Computed values

We ran DFT-r2SCAN on AmCuBaS3 (Cmcm, #63) and found that its calculated whole band gap of the insulating spin is 1.97 eV.